Computed values

crystal; symmetry; system; method; remark; Epl of the lowest plasmon mode (best-conducting or average polarization) [eV]
Sn2MgSb2; Cmc21; -; r²SCAN+rVV10, for the best-conducting or the mean polarisation; above a zero of ε1 at 0.29 eV that is too damped to count; 13.93
Bi2CdO; Pmna; wavelength: 1550, thickness: 10; r²SCAN, for the best-conducting or the mean polarisation; above a zero of ε1 at 5.35 eV that is too damped to count; 10.56
Ti4Zn2O; C2/m; -; r²SCAN, for the best-conducting or the mean polarisation; above a zero of ε1 at 2.60 eV that is too damped to count; 15.47
CaAu; Cmcm; -; r²SCAN+rVV10, for the best-conducting or the mean polarisation; above a zero of ε1 at 2.39 eV that is too damped to count; 8.22
In4CoCu11S16; P-4m2; wavelength: 555, thickness: 200; r²SCAN+rVV10, for the best-conducting or the mean polarisation; above a zero of ε1 at 1.77 eV that is too damped to count; 17.87
CrB-type NiPr; -; -; r²SCAN, for the best-conducting or the mean polarisation; above a zero of ε1 at 5.95 eV that is too damped to count; 11.92
Y2Ca3C10; C2/m; -; r²SCAN, for the best-conducting or the mean polarisation; -; 2.08
La2BiO2; I4/mmm; -; r²SCAN, for the best-conducting or the mean polarisation; -; 2.02
Sn2CdAs2; R-3m; -; r²SCAN+rVV10, for the best-conducting or the mean polarisation; above a zero of ε1 at 1.34 eV that is too damped to count; 14.39
Tm5Mg2S8; I4/mmm; -; r²SCAN, for the best-conducting or the mean polarisation; -; 2.06
Ga6Mg5; Cmmm; -; r²SCAN, for the best-conducting or the mean polarisation; above a zero of ε1 at 2.53 eV that is too damped to count; 13.23